crystal; space group; functional; distance between the nearest cobalt and sulfur atoms [Å]; distance between the nearest praseodymium and sulfur atoms [Å]; distance between the nearest barium and sulfur atoms [Å]
BaPr2CoS5; No. 140; r2SCAN; 2.25; 2.83; 3.40